Computed values

Compound; Space group; Functional; Remark; Result
NbPt₂Co; P4/mmm; LDA; -; volume of the conventional unit cell (Z = 1) 55.72 Å³
Zr₅Zn; P6̄2m; HISS; -; cell volume (6 atoms) 133.2 Å³
ZnIn₂GeO₆; R3; MACE-MPA-0 (machine-learned potential); -; "cell volume V (hexagonal axes) 351.6 Å³; number of formula units Z 3"
zirconium titanate; P2₁; MACE-MPA-0+D3(BJ) (machine-learned potential); -; "cell volume V 130.0 Å³; number of atoms in the cell 12; volume per atom 10.84 Å³"
MgCoSi2; Cmcm; r²SCAN; -; "volume of the unit cell 217.1 Å³; number of atoms in the cell 16"
Ni₅CuIn₉; P31m; HSE12s; -; "unit cell volume 266.4 Å³; number of formula units Z 1"
CaRu₂BPb₂; P4/mmm; LAK; -; unit-cell volume (Z = 1) 124.1 Å³
Na2ZnGe2S6; Cc; revPBE; it relaxed far from the starting structure; "volume of the conventional unit cell 1141 Å³; number of atoms in the cell 44; volume per atom 25.93 Å³"
MnP-type nickel monosilicide; -; PET-OMat-S (machine-learned potential); -; unit cell volume (8 atoms) 96.92 Å³
TiNbGe₄; F222; r²SCAN; -; "conventional cell volume (Z = 4) 383.7 Å³; volume per atom 15.99 Å³"
Pt₃Mg₂Cu; P3̄m1; HSE; -; conventional cell volume (Z = 1) 91.16 Å³
In3AsS3; Cm; r²SCAN; -; "conventional cell volume (14 atoms) 393.4 Å³; volume per atom 28.10 Å³"